{"formula": "BaMg5As4", "sg": "P-3m1", "case": "As vacancy, site 2d at 1/3 2/3 0.39, in the growth that favours it most", "xc": "r2SCAN with HSE06 band edges", "remark": "further charges may be stable", "E_f(q = +3, EF = E_VBM) [eV]": -0.04, "E_f(q = +2, EF = E_VBM) [eV]": -0.01, "E_f(q = +1, EF = E_VBM) [eV]": 0.31, "E_f(q = 0, EF = E_VBM) [eV]": 1.68}
{"formula": "KMgP3O9", "sg": "P-6c2, #188", "case": "magnesium on the potassium site (Mg_K), at the allowed chemical potentials that minimize its formation energy", "xc": "r2SCAN with HSE06 band edges", "E_f(q = +1, EF = E_VBM) [eV]": -1.35, "E_f(q = 0, EF = E_VBM) [eV]": 4.38, "E_f(q = -1, EF = E_VBM) [eV]": 10.73}